Calculated properties

In2NTi6 (space group P-3m1) / HSE03 / volume of the conventional unit cell 145.2 Å³ / number of atoms in the cell 9
As4Si3 (space group Fd-3m) / MS2 / volume of the conventional unit cell 1086 Å³ / number of atoms in the cell 56
AuGaSn (space group P213) / r²SCAN+rVV10 / cell volume V (Z = 4) 267.4 Å³ / volume per atom 22.28 Å³
As2Fe2O7 (space group C2/m) / PBE+U / cell volume (Z = 2) 281.4 Å³ / volume per atom 12.79 Å³